Computed values

According to r2SCAN, L12 AgPt₃ [Pm3̄m] (+0.8% biaxial strain parallel to (001)) has a lowest optical phonon frequency at Γ (imaginary shown as negative) of 114.5 cm^-1.
According to r2SCAN, tetragonal LaSrNa₂F₈ [I4̄m2] has a (ρλ)_max (worst transport axis) of 223 ×10⁻¹⁶ Ω m² and a spin polarization of the current of -100 %.
According to AFQMC on cohesion (against r2SCAN), trigonal AlSi₃C₃N [P3m1] has a ΔE_coh (AFQMC − DFT) of 0.04 eV per atom.
At the r2SCAN+rVV10 level, tetragonal CuSr₂O₂I₂ [I4/mmm] shows a minimum Cu–O interatomic distance of 2.01 Å, a minimum Sr–O interatomic distance of 2.60 Å and a minimum Sr–I interatomic distance of 3.33 Å.
At the HISS level, a neutral O monovacancy (4-fold site) in orthorhombic PtCa₂O₄ [Cmmm] (28-atom simulation cell) (remark: doubtful) shows a computed maximum gap around the Fermi energy of 2.151 eV.
According to r2SCAN, Sc3Cu2Ga7 [R-3m] has a 3d-projected electron count per Sc site in the occupied bands of 1.9, a DOS-weighted average of E − E_F over occupied Sc 3d states of -1.70 eV, a 3d-projected electron count per Cu site in the occupied bands of 9.7, a DOS-weighted average of E − E_F over occupied Cu 3d states of -3.88 eV, a 4s-projected electron count per Ga site in the occupied bands of 1.0 and a DOS-weighted average of E − E_F over occupied Ga 4s states of -7.23 eV.
At the r2SCAN level, MoPt2-type Pt₂V shows a compression modulus of 240 GPa.
According to r2SCAN, tetragonal Sc₂SiS(001) [I4₁/amd] has a specific surface energy of 0.83 J m⁻².
According to r2SCAN+U, AlTiSiO5 [Pnma] has a volume of 11.5 Å³ per atom.
According to r2SCAN+rVV10, a CuGaSe₂(110)/ZnSe(110) stack has an interfacial work of separation of 1.07 J m⁻², a shortest interatomic distance across the interface of 2.39 Å and an interface dipole of 0.150 eV.
According to r2SCAN, hexagonal Zn₂Rh₃Y [P6/mmm] has a L* value of 83, a redness (a*) of 2, a CIELAB b* of 7 and a metric chroma C*_ab of 8.
According to r2SCAN, rhombohedral Zn₂Pd₇Sr₃ [R3̄m] has an average imaginary part of the interband relative permittivity (800–2500 nm) of 31.
According to r2SCAN, HfZr5In2 [Pbam] has a g(E_F) of 0.71 per eV per atom.
According to r2SCAN+U, crednerite MnCuO₂ has a vib. free energy (50 K) of 63 meV/atom, a vib. free energy (100 K) of 61 meV/atom, a vib. free energy (200 K) of 50 meV/atom, a vib. free energy (298 K) of 31 meV/atom, a vib. free energy (600 K) of -62 meV/atom and a vib. free energy (1000 K) of -241 meV/atom.
According to r2SCAN+rVV10, Rb3Y3TiSe8 [R-3m] has an energy offset between the first and second valence bands of 0.00 eV.
At the MS-PBEl level, HgB2GeO6 [R-3] (-2.25% biaxial strain in the (11-20) plane) shows a computed bandgap energy of 2.51 eV.
At the optB88-vdW level, monoclinic ordered Ta₀.₂₅Nb₀.₇₅As₀.₅P₀.₅ [Cm] (+0.75% biaxial strain parallel to (001)) shows a computed bandgap energy of 0.00 eV.
According to r2SCAN+U, rhombohedral V₆SnO₁₂ [R3̄] has a volume of 10.1 Å³ per atom.
At the r2SCAN level, monoclinic Ga₅Mg [Cm] shows a width of the photon-energy range with hyperbolic dispersion of 0.00 eV and an average imaginary part of the interband relative permittivity (800–2500 nm) of 107.
At the r2SCAN+rVV10 level, a neutral F interstitial defect in rhombohedral WZn₂MnO₆ [R3] (40-atom simulation cell, with respect to the elemental phases) (remark: not the ground state; doubtful: it includes the strain energy of another functional's geometry) shows a formation energy of -1.49 eV.
At the r2SCAN+rVV10 with HSE06 band edges level, N substituting for S in orthorhombic Nb₂PS₁₀ [P2₁2₁2] (on the 4c site with fractional coordinates (0.06, 0.62, 0.4)) shows a zero-phonon line energy E_ZPL for capture of an electron by the defect with charge 0 of 1.32 eV, a structural relaxation energy after a defect of charge 0 captures an electron of 0.12 eV, an average phonon energy for electron capture in charge state 0 of 50 meV and a luminescence band maximum for radiative capture of an electron by the defect with charge 0 of 1.20 eV.
According to r2SCAN, cubic GaB₃N₄ [P4̄3m] has an orientationally averaged effective hole mass (harmonic average) of 0.641 m₀, a G_H of 246.1 GPa, an isotropic Young's modulus in the Voigt–Reuss–Hill (VRH) scheme of 587.5 GPa, a maximum phonon frequency at Γ (simulation cell) of 1035 cm^-1, an energy relative to the composition-weighted average of BN and GaN in their F4̄3m forms of 347.3 meV/atom and an isotropic Poisson ratio (VRH) of 0.194.
According to r2SCAN, tetragonal SnPd₉Sc₂ [P4/mmm] has an average Bader charge of Sc of 1.67 e, an average Bader charge of Pd of -0.47 e and an average Bader charge of Sn of 0.88 e.
At the r2SCAN+rVV10 level, triclinic AsO₂ [P1̄] shows an elastic constant C11 of 78.0 GPa, an elastic constant C12 of 10.0 GPa, an elastic constant C13 of 33.4 GPa, an elastic constant C22 of 40.4 GPa, an elastic constant C23 of 20.7 GPa and an elastic constant C33 of 143 GPa.
According to r2SCAN, kappa-Al₂O₃ has an elastic constant C11 of 417 GPa, an elastic constant C12 of 163 GPa, an elastic constant C13 of 128 GPa, an elastic constant C22 of 371 GPa, an elastic constant C23 of 131 GPa and an elastic constant C33 of 377 GPa.
According to HSE06 + SOC, electrons in wurtzite-stannite Cu2HgGeS4 [Pmn21] has a maximum S²σ/τ at 300 K of 1.5 ×10¹⁰ W/(m K² s), a maximum S²σ/τ at 600 K of 4.2 ×10¹⁰ W/(m K² s) and a maximum S²σ/τ at 900 K of 7.6 ×10¹⁰ W/(m K² s).
At the r2SCAN+rVV10 with HSE06 band edges level, HfSe₃(001)/LaOS(201) shows a hole barrier from HfSe₃ into LaOS of -0.64 eV and an electron barrier from LaOS into HfSe₃ of -2.33 eV.
At the r2SCAN level, hexagonal PtCo₄V [P6/mmm] shows a magnitude of the Co quadrupole coupling constant of 34.4 MHz and a position of the highest-frequency peak in the cobalt NQR spectrum of 7.37 MHz.
According to r2SCAN, rhombohedral Zn₉Ag₂Hf [R3̄m] has a λ at the reflectance dip of 520 nm and a dip reflectance of 56 %.
According to r2SCAN, the 121Sb Mössbauer spectrum of Nb5Si2Sb [I4/mcm] has an antimony isomer shift referenced to InSb of 2.86 mm/s, a quadrupole coupling eQV_zz at the Sb site of -3.49 mm/s, a principal component of the electric field gradient at the antimony site of 7.96 ×10²¹ V/m² and an EFG asymmetry parameter η at the Sb site of 0.00.
At the r2SCAN+rVV10 level, monoclinic HfCl₄ [P2/c] (300 K) shows a median group speed of heat-carrying modes in the direction of poorest heat conduction of 1.0 km s⁻¹ and a median phonon lifetime (heat-carrying modes, minimum-κ direction) of 9.5 ps.
At the r2SCAN level, orthorhombic ZnPdPtZr [Imm2] shows a lowest optical phonon frequency at Γ (imaginary shown as negative) of 85.60 cm^-1.